First-principles data

compound & symmetry & method & result \\
\hline
Tl$_{3}$V$_{2}$F$_{7}$ & I4/mmm & r2SCAN+U & effective mass of conduction electrons within the a–b plane 0.49 mₑ; electron effective mass m$_{e}$* along the c direction 4.0 mₑ \\
BaMgAgSb$_{2}$ & I$\bar{4}$m2 & r2SCAN+rVV10 & volume-normalized absorption cross section of a small nanosphere in water (400–700 nm) 10 μm²/μm³; volume-normalized absorption cross section of a small nanosphere in water (700–1350 nm) 6.5 μm²/μm³ \\